Simulation summary

Formula	Space group	Method	Remark	Result
inverse perovskite InNSc3	-	GGA-PBEsol	-	unit-cell volume 86.10 Å³; number of atoms in the cell 5
KLi2Bi	Fm-3m	HSE	-	cell volume V 393.1 Å³; number of formula units Z 4
B2 MgPd	-	r²SCAN	-	unit cell volume (2 atoms) 31.32 Å³
tetragonal Br4Cs2I2U	I4/mmm	PET-OMat-S (machine-learned potential)	-	unit-cell volume (18 atoms) 814.3 Å³; volume per atom 45.24 Å³
trigonal AgGaP2S6	P-31c	r2SCAN+rVV10	-	unit-cell volume 409.4 Å³; number of formula units Z 2
tetragonal Al2BaTe4	I422	r2SCAN+rVV10	-	unit cell volume 491.3 Å³; number of formula units Z 2
orthorhombic Nd2Pd3Sb4	Pcca	r2SCAN+rVV10	-	unit cell volume (Z = 4) 825.8 Å³
monoclinic ordered Ge0.25Si0.75O2	C2/m	vdW-DF-C09	-	unit cell volume 200.9 Å³; number of atoms in the cell 24; volume per atom 8.370 Å³
cubic Ca4MgPb3	Im-3m	r²SCAN	-	cell volume V (16 atoms) 478.7 Å³
cubic CuIn4	Pm-3m	r²SCAN	-	cell volume V (5 atoms) 130.3 Å³
monoclinic Bi2Fr2Ga2O	C2/m	TM	-	volume of the unit cell 449.2 Å³; number of formula units Z 2
orthorhombic Bi2Sc3V3	Amm2	GGA-PBE	doubtful	conventional cell volume 320.1 Å³; number of formula units Z 2
rhombohedral F6NaRh	R-3	r2SCAN+rVV10	-	unit cell volume (hexagonal axes, 24 atoms) 318.9 Å³
rhombohedral IrPt	R-3m	GGA-PBE	-	conventional cell volume (hexagonal axes) 90.23 Å³; number of atoms in the cell 6; volume per atom 15.04 Å³
trigonal Ag8Al7O16W	P-3m1	r²SCAN	-	cell volume 366.1 Å³; number of atoms in the cell 32
monoclinic Ga2S3 (gallium sesquisulfide)	C2/m	DFT-LDA	-	cell volume V 430.7 Å³; number of formula units Z 4; volume per atom 21.54 Å³
monoclinic KLaO4RbY	P2/m	SevenNet-0 (machine-learned potential)	-	conventional cell volume 146.1 Å³; number of atoms in the cell 8; volume per atom 18.26 Å³
monoclinic Hg2SO4 (mercury(I) sulfate)	C2	r2SCAN+rVV10	-	volume of the conventional unit cell 227.5 Å³; number of formula units Z 2
hcp Ru	P63/mmc	GGA-PBEsol	-	unit-cell volume (2 atoms) 26.61 Å³
tetragonal CrNiRh4Zn2	P4/mmm	r²SCAN	-	volume of the conventional unit cell (Z = 1) 103.5 Å³
elpasolite CrF6K2Na	-	HSE	-	unit cell volume (Z = 4) 574.9 Å³; volume per atom 14.37 Å³
rocksalt barium telluride	-	PET-MAD-S 1.6 (machine-learned potential)	-	volume of the unit cell (8 atoms) 349.4 Å³
LaAlSe3	Pm-3m	r2SCAN+D3(BJ)	-	cell volume V 116.9 Å³; number of atoms in the cell 5; volume per atom 23.37 Å³
NaLaZr2O6	P4/mmm	LAK	-	volume of the unit cell 142.4 Å³; number of atoms in the cell 10
hexagonal CFO3Y	P-62m	GGA-PBEsol	-	conventional cell volume 192.0 Å³; number of formula units Z 3; volume per atom 10.67 Å³
La23ZrAl72	P-6m2	r²SCAN	-	cell volume V (Z = 1) 2128 Å³
rhombohedral F6ScTl	R-3	SevenNet-0 (machine-learned potential)	-	unit-cell volume (hexagonal axes) 438.3 Å³; number of formula units Z 3
rhombohedral S3Zr2	R-3	r2SCAN+rVV10	-	cell volume (hexagonal axes) 624.3 Å³; number of formula units Z 6; volume per atom 20.81 Å³
tetragonal ScSr2	I4/mmm	OFR2	-	unit cell volume (6 atoms) 245.2 Å³
trigonal GeSi3	P-3m1	PET-OMAD-S (machine-learned potential)	-	unit-cell volume 164.7 Å³; number of formula units Z 2; volume per atom 20.59 Å³
rhombohedral BiBr6Sb	R3	optB88-vdW	-	unit cell volume (hexagonal axes) 848.7 Å³; number of atoms in the cell 24; volume per atom 35.36 Å³
tetragonal VO (vanadium monoxide)	P4/nmm	GGA-PBEsol	-	cell volume 34.79 Å³; number of formula units Z 2